1. LuPtAl [Pnma, no. 62]: MACE-MPA-0 (machine-learned potential) volume of the unit cell (12 atoms) 227.9 Å³